r²SCAN+rVV10 run on La4SiBiSe2 (P2/m) finished: σ_abs/V for a small spherical nanoparticle in water at λ = 400–700 nm = 13 μm²/μm³, σ_abs/V for a small spherical nanoparticle in water at λ = 700–1350 nm = 6.4 μm²/μm³
r2SCAN run on MgNiY (Pmma) finished: σ_abs/V for a small spherical nanoparticle in water at λ = 400–700 nm = 19 μm²/μm³, σ_abs/V for a small spherical nanoparticle in water at λ = 700–1350 nm = 5.6 μm²/μm³
r2SCAN run on P2Pd5Sr (Immm) finished: σ_abs/V for a small spherical nanoparticle in water at λ = 400–700 nm = 21 μm²/μm³, σ_abs/V for a small spherical nanoparticle in water at λ = 700–1350 nm = 8.2 μm²/μm³
r2SCAN run on C14 CeOs2 (P63/mmc) finished: σ_abs/V for a small spherical nanoparticle in water at λ = 400–700 nm = 9.8 μm²/μm³, σ_abs/V for a small spherical nanoparticle in water at λ = 700–1350 nm = 3.1 μm²/μm³
r2SCAN run on B3CaPt6 (Cm) finished: σ_abs/V for a small spherical nanoparticle in water at λ = 400–700 nm = 16 μm²/μm³, σ_abs/V for a small spherical nanoparticle in water at λ = 700–1350 nm = 4.3 μm²/μm³
r2SCAN run on GeLa2NNi (P21/m) finished: σ_abs/V for a small spherical nanoparticle in water at λ = 400–700 nm = 17 μm²/μm³, σ_abs/V for a small spherical nanoparticle in water at λ = 700–1350 nm = 8.3 μm²/μm³
r2SCAN run on RhZn6 (Fm-3m) finished: σ_abs/V for a small spherical nanoparticle in water at λ = 400–700 nm = 14 μm²/μm³, σ_abs/V for a small spherical nanoparticle in water at λ = 700–1350 nm = 6.7 μm²/μm³
r2SCAN run on AlGaPt4Sc2 (Amm2) finished: σ_abs/V for a small spherical nanoparticle in water at λ = 400–700 nm = 15 μm²/μm³, σ_abs/V for a small spherical nanoparticle in water at λ = 700–1350 nm = 5.9 μm²/μm³
r2SCAN run on AlC2V5 (Immm) finished: σ_abs/V for a small spherical nanoparticle in water at λ = 400–700 nm = 13 μm²/μm³, σ_abs/V for a small spherical nanoparticle in water at λ = 700–1350 nm = 4.9 μm²/μm³
r2SCAN run on CrVZn4 (F-43m) finished: σ_abs/V for a small spherical nanoparticle in water at λ = 400–700 nm = 7.7 μm²/μm³, σ_abs/V for a small spherical nanoparticle in water at λ = 700–1350 nm = 2.3 μm²/μm³
r2SCAN run on SbSc6Sn2 (P-62m) finished: σ_abs/V for a small spherical nanoparticle in water at λ = 400–700 nm = 16 μm²/μm³, σ_abs/V for a small spherical nanoparticle in water at λ = 700–1350 nm = 5.5 μm²/μm³
r2SCAN run on InRh2Si (Pmmn) finished: σ_abs/V for a small spherical nanoparticle in water at λ = 400–700 nm = 18 μm²/μm³, σ_abs/V for a small spherical nanoparticle in water at λ = 700–1350 nm = 6.1 μm²/μm³